Simulation summary

crystal	space group	functional	magnetic moment [μ_B/atom]
hexagonal La2Ga2I	#194	r2SCAN+rVV10	0.0